Simulation summary

At the LDA level, intermetallic FePtPdCu (space group #119) shows a total magnetic moment per atom of 0.9 μB/atom.